{"compound": "Mn2SeTe", "space_group": "P4mm", "method": "rev-vdW-DF2", "remark": "another spin order may be lower", "total magnetic moment per formula unit [μB]": 2.89}
{"compound": "erbium osmium bromide (Er4OsBr4)", "space_group": "C2/c", "method": "r2SCAN", "remark": "4f moments left out", "total magnetic moment per formula unit [μB]": 0.00}
{"compound": "zircon (ZrSiO4)", "method": "PBE0", "total magnetic moment per formula unit [μB]": 0.00}
{"compound": "intermetallic CsNa6Au2", "space_group": "R-3m", "method": "r2SCAN+rVV10", "total magnetic moment per formula unit [μB]": 0.00}
{"compound": "Ca4In2Te5", "space_group": "R-3m", "method": "r2SCAN", "total magnetic moment per formula unit [μB]": 0.00}
{"compound": "silver manganese selenide (AgMnSe2)", "space_group": "P-3m1", "method": "r2SCAN", "total magnetic moment per formula unit [μB]": 4.0}
{"compound": "lanthanum rhenium oxide (La3Re2O10)", "space_group": "C2/m", "method": "LAK", "remark": "other calculations of this phase find no net moment", "total magnetic moment per formula unit [μB]": 1.00}
{"compound": "intermetallic Co2RuAl", "space_group": "Fm-3m", "method": "PBEsol", "total magnetic moment per formula unit [μB]": 4.04}